Computed values

compound; symmetry; system; method; remark; result
Ca2GeS3; C2/c; -; DFT (LDA); without LO-TO splitting; highest Γ-point phonon frequency 279 cm^-1
Cu4CaP2; P4_2/mnm; -; DFT-PBEsol; -; 300 K nanowire resistivity for a square cross section 8 nm on a side 20.5 μΩ-cm
Zr (0001) on top of ScN (001) (rock salt type); -; -; r²SCAN+rVV10 with HSE06 band edges; -; electron Schottky barrier -0.42 eV
PdPtTe3S; P3m1; ultrathin sheet, N = 2 layers; rVV10; -; cleaving energy 0.92 J/m2
C4H7I2NTe2; Cc; +3.6% uniaxial strain along [001]; DFT-PBEsol; -; hole effective mass (harmonic mean over directions) 3.033 m₀
Au3Pd7Sc2; Fmmm; -; DFT (r2SCAN); -; formation energy -0.59 eV per atom
Bi2FeBa3O9; P-3m1; -; DFT-PBEsol; -; "elastic tensor component C13 86.41 GPa; elastic tensor component C33 197.0 GPa; elastic tensor component C44 71.19 GPa; largest local spin magnetic moment μ_spin 2.649 μB; Hill-averaged Poisson ratio 0.288; polycrystalline longitudinal sound velocity 5.207 km/s"
ZnS (110) (F-43m) on top of BaSiN2 (010) (Cmce); -; -; r²SCAN+rVV10; -; "work of interfacial separation 0.316 J/m2; minimum distance across the interface d_min 3.36 Å; interfacial dipole energy 1.51 eV"
NbKRbCl6; P-31c; -; r²SCAN+rVV10; -; Cl 3p-band center vs. VBM (occupied states) -3.75 eV
C8H4F3N; P2_1/c; S substituting for F, Wyckoff 4e, x = 0.2, y = 0.61, z = 0.25, equilibrated with the competing phases the compound would decompose into; r²SCAN+rVV10 with HSE06 band edges; -; defect formation energy with EF halfway between the VBM and CBM 1.77 eV
LaYZn2As2O2; P4mm; interstitial H; r²SCAN with HSE06 band edges; -; "(1+/1-) transition level above the valence band 0.69 eV; (1+/1-) transition level below the conduction band 0.88 eV"
InCsGe; P4/nmm; -; DFT (r2SCAN); -; "shortest In–Ge bond length 2.87 Å; shortest Cs–Ge bond length 3.65 Å"
Sc2Pd2Ga3Al; Cm; -; DFT (r2SCAN); -; "real part of the dielectric constant at a wavelength of 633 nm -1.3; ε2 at 633 nm 20"
MnSr2Si2O7 melilite; -; -; r²SCAN+U; -; "largest sphere-integrated spin magnetic moment 4.05 μB; average spin splitting in the highest 1 eV of occupied states 0.000 eV; splitting between spin-up and spin-down bands averaged over the bottom 1 eV of empty states 0.00 eV"
CrBiSe3; P2_1/m; -; r²SCAN+rVV10; -; "Vzz at the Bi nucleus -10.6 ×10²¹ V/m²; EFG asymmetry parameter η at the Bi site 0.44; absolute value of the nuclear quadrupole coupling constant of bismuth 109 MHz; highest NQR transition frequency for Bi 17.8 MHz; Vzz at the Cr nucleus 0.69 ×10²¹ V/m²; EFG asymmetry parameter η at the Cr site 0.81"
Sn7NiLa3; Amm2; -; DFT (r2SCAN); -; "average Bader volume of La 23.9 Å3; average Bader volume of Ni 16.3 Å3; average Bader volume of Sn 29.5 Å3"